DFT results

| Formula | Symmetry | Case | Method | Result |
|---|---|---|---|---|
| BaIn<sub>2</sub>BiSb | No. 166 | - | r²SCAN+rVV10 | shear modulus μ 21 GPa; modulus of elasticity 52 GPa |
| Rb<sub>3</sub>W<sub>2</sub>Cl<sub>9</sub>(10-10) surface | No. 194 | a half-occupied layer of RbCl termination above 2 Cl | r²SCAN+U+rVV10 | γ<sub>surf</sub> 0.2 J m-2 |
| La2NBi | P4/nmm | (100) surface, 4.8 Å film | HSE06 | calculated bandgap 1.1 eV |
| Co5Ni2Ga | Amm2 | - | r2SCAN | Bader partial charge averaged over Co sites 0.05 e; Bader partial charge averaged over Ni sites -0.26 e; Bader partial charge averaged over Ga sites 0.28 e |
| NaY<sub>3</sub>SiS<sub>7</sub> | No. 173 | - | r2SCAN | gravimetric heat capacity at constant volume (298 K) 0.491 kJ/(kg K) |
| Ni<sub>5</sub>PdB<sub>2</sub> | No. 71 | - | r2SCAN | C<sub>44</sub> 82.4 GPa; C<sub>55</sub> 115 GPa; C<sub>66</sub> 90.6 GPa |
| Al2GeSe | I-42d | +3% biaxial strain in the (001) plane | r2SCAN | frequency of the lowest Γ-point optical mode (negative values denote imaginary frequencies) 97.07 1/cm; mean electronic dielectric constant ε<sub>∞</sub> 9.431; long-wavelength index of refraction (isotropic average) 3.071 |
| K3Nd(C2O4)3·3H2O | P-1 | - | r²SCAN+rVV10 | shear modulus μ 12.5 GPa; modulus of elasticity 32.9 GPa; Poisson's ratio (μ) 0.32; density ρ 2.61 g/cc; incompressibility K 29.1 GPa; elastic anisotropy (universal index) 1.4 |